HSE06+SOC predicts that free carriers (electrons) in Ca3Al2N4 (space group C2/c) has a Seebeck coefficient at 600 K (doping 1e+18 per cm³) of -612 μV/K, a Seebeck coefficient at 600 K (doping 1e+19 per cm³) of -415 μV/K, a Seebeck coefficient at 600 K (doping 1e+20 per cm³) of -222 μV/K and a Seebeck coefficient at 600 K (doping 1e+21 per cm³) of -78 μV/K.
r2SCAN+SOC gives free carriers (electrons) in SrLaScO4 (space group Cmc21) a Seebeck coefficient at 600 K (doping 1e+18 per cm³) of -628 μV/K, a Seebeck coefficient at 600 K (doping 1e+19 per cm³) of -430 μV/K, a Seebeck coefficient at 600 K (doping 1e+20 per cm³) of -238 μV/K and a Seebeck coefficient at 600 K (doping 1e+21 per cm³) of -82 μV/K.
r2SCAN+SOC predicts that free carriers (electrons) in Ga2Te2S (space group Imm2) has a Seebeck coefficient at 600 K (doping 1e+18 per cm³) of -565 μV/K, a Seebeck coefficient at 600 K (doping 1e+19 per cm³) of -370 μV/K, a Seebeck coefficient at 600 K (doping 1e+20 per cm³) of -200 μV/K and a Seebeck coefficient at 600 K (doping 1e+21 per cm³) of -98 μV/K.
HSE06+SOC gives free carriers (electrons) in SrLuCuS3 (space group Cmcm) a Seebeck coefficient at 600 K (doping 1e+18 per cm³) of -514 μV/K, a Seebeck coefficient at 600 K (doping 1e+19 per cm³) of -318 μV/K and a Seebeck coefficient at 600 K (doping 1e+20 per cm³) of -140 μV/K.
HSE06+SOC gives hole transport in rhombohedral diantimony triselenide a Seebeck coefficient at 600 K (doping 1e+18 per cm³) of 143 μV/K, a Seebeck coefficient at 600 K (doping 1e+19 per cm³) of 263 μV/K and a Seebeck coefficient at 600 K (doping 1e+20 per cm³) of 182 μV/K.
r2SCAN+SOC gives electrons in Sb(SeO3)F (space group P21/m) a Seebeck coefficient at 600 K (doping 1e+18 per cm³) of -740 μV/K, a Seebeck coefficient at 600 K (doping 1e+19 per cm³) of -542 μV/K, a Seebeck coefficient at 600 K (doping 1e+20 per cm³) of -344 μV/K and a Seebeck coefficient at 600 K (doping 1e+21 per cm³) of -154 μV/K.
HSE06+SOC gives electrons in defect chalcopyrite CdIn2Te4 (space group I-4) a Seebeck coefficient at 600 K (doping 1e+18 per cm³) of -342 μV/K, a Seebeck coefficient at 600 K (doping 1e+19 per cm³) of -169 μV/K and a Seebeck coefficient at 600 K (doping 1e+20 per cm³) of -107 μV/K.
HSE06+SOC gives free carriers (electrons) in SiAs4Se8 (space group F-43m) a Seebeck coefficient at 600 K (doping 1e+18 per cm³) of -512 μV/K, a Seebeck coefficient at 600 K (doping 1e+19 per cm³) of -316 μV/K, a Seebeck coefficient at 600 K (doping 1e+20 per cm³) of -140 μV/K and a Seebeck coefficient at 600 K (doping 1e+21 per cm³) of -36 μV/K.